Simulation summary

Crystal & Symmetry & Functional & Result \\
\hline
cubic uranium dialuminide & Fd-3m & r²SCAN & strongest Raman line 59 cm-1 \\
Al8SbAs7 & F-43m & r²SCAN & strongest Raman line 352 cm-1; strongest Raman line percent of area 51; strongest Raman line efficiency 470 ×10⁻⁹ per cm per sr; total Raman efficiency 920 ×10⁻⁹ per cm per sr; mean electronic permittivity 8.53 \\